- AgNbP2O8 (space group C2/m), nitrogen at the oxygen position (NO), site 8j at 0.08 0.26 0.67: r²SCAN with HSE06 band edges (remark: further charges may be stable) zero-phonon line (ZPL) for electron capture at q = 0 1.83 eV, lattice reorganization energy λ (e⁻ capture, initial q = 0) 0.84 eV, mean energy of the phonons coupled to electron capture by a center of charge 0 77 meV, classical energy barrier to non-radiative electron capture by the defect in charge state 0 0.29 eV, luminescence peak if a centre of charge 0 captures an electron radiatively 0.99 eV, free-to-bound emission linewidth at room temperature (electron capture in charge state 0) 0.63 eV
- Nb2BaO6 (space group Pbam), nitrogen at the oxygen position (NO), site 4h at 0.11 0.8 0.5: r²SCAN with HSE06 band edges zero-phonon line (ZPL) for electron capture at q = 0 2.44 eV, lattice reorganization energy λ (e⁻ capture, initial q = 0) 1.21 eV, mean energy of the phonons coupled to electron capture by a center of charge 0 64 meV, HR factor S, lower limit (e⁻ capture, charge state 0) 18.9, classical energy barrier to non-radiative electron capture by the defect in charge state 0 0.31 eV, luminescence peak if a centre of charge 0 captures an electron radiatively 1.22 eV
- ZnO, arsenic at the oxygen position (AsO): DD-RSH-CAM (remark: further charges may be stable) zero-phonon line energy E_ZPL for capture of a hole by the defect with charge -1 2.91 eV, mean phonon energy ħω for hole capture at q = -1 52 meV
- Ga2InAs3 (space group Cc), oxygen at the arsenic position (OAs), site 4a at 0.36 0.41 0.11: r²SCAN+rVV10 with HSE06 band edges zero-phonon line energy E_ZPL for capture of a hole by the defect with charge -1 0.55 eV, relaxation energy E_rel (hole capture, initial charge -1) 0.24 eV, mean phonon energy ħω for hole capture at q = -1 18 meV, S (Huang–Rhys, lower bound) for h⁺ capture at q = -1 13.6, classical energy barrier for hole capture by multiphonon emission at charge -1 0.10 eV, Eem (radiative h⁺ capture, initial charge -1) 0.31 eV
- Al4C2SeS (space group I-4), boron at the carbon position (BC), site 2c at 0 0.5 0.25: r²SCAN with HSE06 band edges zero-phonon line energy E_ZPL for capture of a hole by the defect with charge -1 1.39 eV, relaxation energy E_rel (hole capture, initial charge -1) 0.40 eV, mean phonon energy ħω for hole capture at q = -1 50 meV, S (Huang–Rhys, lower bound) for h⁺ capture at q = -1 8.0, classical energy barrier for hole capture by multiphonon emission at charge -1 0.62 eV, Eem (radiative h⁺ capture, initial charge -1) 0.99 eV
- Ge2SeS (space group Pmc21), gallium at the germanium position (GaGe), site 2b at 0.5 0.36 0.25: r²SCAN+rVV10 with HSE06 band edges zero-phonon line (ZPL) for electron capture at q = 0 1.02 eV, lattice reorganization energy λ (e⁻ capture, initial q = 0) 0.45 eV, mean energy of the phonons coupled to electron capture by a center of charge 0 22 meV, HR factor S, lower limit (e⁻ capture, charge state 0) 21.1, classical energy barrier to non-radiative electron capture by the defect in charge state 0 0.18 eV, luminescence peak if a centre of charge 0 captures an electron radiatively 0.57 eV
- Sr6CaZrB6O18 (space group R-3), lithium at the strontium position (LiSr): r²SCAN with HSE06 band edges (remark: further charges may be stable) zero-phonon line (ZPL) for electron capture at q = 0 4.44 eV, lattice reorganization energy λ (e⁻ capture, initial q = 0) 1.40 eV, mean energy of the phonons coupled to electron capture by a center of charge 0 83 meV, HR factor S, lower limit (e⁻ capture, charge state 0) 16.8, classical energy barrier to non-radiative electron capture by the defect in charge state 0 1.64 eV, luminescence peak if a centre of charge 0 captures an electron radiatively 3.04 eV
- HgNa2O2 (space group I4/mmm), lithium at the mercury position (LiHg): r²SCAN with HSE06 band edges (remark: further charges may be stable) zero-phonon line (ZPL) for electron capture at q = 0 1.16 eV, lattice reorganization energy λ (e⁻ capture, initial q = 0) 0.61 eV, mean energy of the phonons coupled to electron capture by a center of charge 0 40 meV, HR factor S, lower limit (e⁻ capture, charge state 0) 15.1, classical energy barrier to non-radiative electron capture by the defect in charge state 0 0.13 eV, luminescence peak if a centre of charge 0 captures an electron radiatively 0.55 eV